DFT results

According to r²SCAN, Ga4RuSr (space group Pmma, #51) has a 450 nm reflectance of 52 %, a 550 nm reflectance of 52 %, a 633 nm reflectance of 49 % and a 650 nm reflectance of 48 %.
According to r²SCAN, Rh5Nb (space group Cmmm, #65) has a bare plasma frequency ωpl of 5.19 eV, a √⟨v_F²⟩ of 4.46 ×10⁵ m/s, a figure of merit ρ0λ of 8.85 ×10⁻¹⁶ Ω m², a plasma frequency along the direction where it is lowest of 4.39 eV, a max. plasma freq. of 5.79 eV and a product of resistivity and electron mean free path along the most favourable axis of 7.09 ×10⁻¹⁶ Ω m².